According to r²SCAN, BaTl2 (P63/mmc, No. 194) has a unit cell volume (6 atoms) of 207.7 Å³.
At the MACE-MPA-0 (machine-learned potential) level, SrFe2HfO6 (P4/mmm) shows a unit cell volume of 115.4 Å³ and a number of atoms in the cell of 10.
According to rVV10, VTaCTe2 (P3m1, No. 156) has a unit cell volume (Z = 1) of 96.35 Å³.
According to MACE-MPA-0 (machine-learned potential), Zr2Ir2Cu2AlGa (P-4m2, No. 115) (remark: doubtful: this method may have relaxed the cell to another structure than the given one) has a unit cell volume of 126.3 Å³ and a number of atoms in the cell of 8.
At the r²SCAN level, Ba6Ni3O11 (Immm, No. 71) shows a unit cell volume (Z = 2) of 613.2 Å³ and a volume per atom of 15.33 Å³.
According to PET-OMat-S (machine-learned potential), Au3Ag2In (P-6m2, No. 187) has a unit cell volume (Z = 1) of 113.1 Å³.
At the GGA-PBE level, LiLuO2 (R-3m) shows a unit cell volume (hexagonal axes) of 173.9 Å³, a number of atoms in the cell of 12 and a volume per atom of 14.49 Å³.
According to GGA-PBE, TiTaW2 (Pmmm) has a unit cell volume of 66.06 Å³ and a number of formula units Z of 1.
At the r2SCAN+U level, Ba3Mo2O2(PO4)4 (P-1, No. 2) shows a unit cell volume (54 atoms) of 786.2 Å³.
According to rVV10, BiAs7Te12 (Pm) (remark: doubtful: it relaxed to a cell whose proportions differ from the given one's by over 8%) has a unit cell volume (20 atoms) of 645.8 Å³.
At the r²SCAN level, Ta3NbN4O4 (Cm) shows a unit cell volume of 324.2 Å³ and a number of formula units Z of 2.
At the r2SCAN+rVV10 level, Ag3TiTe4 (P-43m, No. 215) shows a unit cell volume (8 atoms) of 256.0 Å³.
According to GGA-PBEsol, Pb4SSe3 (Pmm2, No. 25) has a unit cell volume of 221.2 Å³ and a number of formula units Z of 1.
At the LDA level, ZrMnGe (I4/mmm, No. 139) (remark: doubtful) shows a unit cell volume of 184.4 Å³ and a number of atoms in the cell of 12.
According to PBE+D3(BJ), Mo2Se3Te (Pmc21, No. 26) has a unit cell volume of 250.8 Å³ and a number of atoms in the cell of 12.
According to optB88-vdW, TiSiO4 (Cmmm, No. 65) has a unit cell volume (12 atoms) of 112.3 Å³.
At the GGA-PBEsol level, La2Ti2O7 pyrochlore shows a unit cell volume of 1114 Å³ and a number of atoms in the cell of 88.
At the GGA-PBE level, ZrS2 (P42/nmc) shows a unit cell volume (6 atoms) of 125.5 Å³.
At the r²SCAN level, BaMgAu (P-62m) shows a unit cell volume of 265.4 Å³ and a number of formula units Z of 3.
According to HSE06, half-Heusler TiNiGe (F-43m) has a unit cell volume (Z = 4) of 176.0 Å³ and a volume per atom of 14.67 Å³.
According to HSE06+D3, InSe3 (P1, No. 1) has a unit cell volume of 219.6 Å³ and a number of atoms in the cell of 8.
At the r2SCAN+rVV10 level, Zr2SeS2 (C2/m, No. 12) shows a unit cell volume (20 atoms) of 424.2 Å³.
At the r²SCAN level, RbLiTeO4 (I-4, No. 82) shows a unit cell volume (Z = 2) of 258.9 Å³.
According to r2SCAN+rVV10, ThGeS (I4/mmm, No. 139) has a unit cell volume (Z = 4) of 267.2 Å³ and a volume per atom of 22.27 Å³.
At the GGA-PBEsol level, AlB2N2Sb (Imm2, No. 44) shows a unit cell volume of 184.5 Å³, a number of atoms in the cell of 12 and a volume per atom of 15.37 Å³.
According to GGA-PBE, RuW2MoC4 (Pmm2, No. 25) has a unit cell volume of 82.66 Å³, a number of atoms in the cell of 8 and a volume per atom of 10.33 Å³.
According to PET-OMat-S (machine-learned potential), Ti2Fe4GeC (R-3m, No. 166) has a unit cell volume (hexagonal axes) of 263.5 Å³ and a number of formula units Z of 3.
According to PET-OMAD-S (machine-learned potential), β-Ga2O3 (C2/m, No. 12) has a unit cell volume (Z = 4) of 211.5 Å³ and a volume per atom of 10.57 Å³.
At the r2SCAN+rVV10 level, La2Mg7 (P-3m1) shows a unit cell volume (9 atoms) of 234.2 Å³ and a volume per atom of 26.02 Å³.
At the GGA-PBEsol level, V3WC4 (Pm-3m, No. 221) shows a unit cell volume (Z = 1) of 73.44 Å³.
According to Stillinger-Weber (force field), Zn5S3Se2 (R3m, No. 160) has a unit cell volume (hexagonal axes, 30 atoms) of 632.8 Å³.
According to GGA-PBEsol, Ti2Cu3Ag (P-6m2, No. 187) has a unit cell volume (Z = 1) of 82.25 Å³.